Within PBEsol, tetragonal Co2SiGe (P4/mmm) is found to have a cell volume V of 44.86 Å³ and a number of atoms in the cell of 4. trigonal titanium dichloride (P-3m1) was studied in HSE06, where its cell volume V equals 79.41 Å³ and its number of atoms in the cell equals 3. cubic Ca2TiPbO6 (Fm-3m) was studied in PBEsol, where its cell volume V (40 atoms) equals 518.4 Å³. monoclinic IrPtAg2Cu6 (Pm) was studied in HSE06, where its cell volume V (Z = 1) equals 137.6 Å³. Within MACE-MPA-0 (machine-learned potential), monoclinic Sn2MnTe4 (C2/m) is found to have a cell volume V of 433.1 Å³ and a number of atoms in the cell of 14. Within r²SCAN, SrAg2GaAl (Imm2) is found to have a cell volume V (Z = 2) of 221.4 Å³ and a volume per atom of 22.14 Å³. ZrMo7N8 (P3m1) was studied in r²SCAN, where its cell volume V equals 165.0 Å³ and its number of formula units Z equals 1. Within optB86b-vdW, TaAg2Pt2 (Cm) is found to have a cell volume V of 162.0 Å³, a number of atoms in the cell of 10 and a volume per atom of 16.20 Å³. monoclinic NbV3O10 (Pm) was studied in rVV10, where its cell volume V equals 167.9 Å³ and its number of atoms in the cell equals 14. Within HSEsol, tetragonal TiNb3 (P4/nmm) is found to have a cell volume V (8 atoms) of 137.6 Å³. orthorhombic Sr4Ag3Sn (Pmm2) was studied in r²SCAN, where its cell volume V equals 261.7 Å³ and its number of atoms in the cell equals 8. Within r²SCAN, tetragonal Ba2InGa (P4/mmm) is found to have a cell volume V of 147.9 Å³ and a number of formula units Z of 1.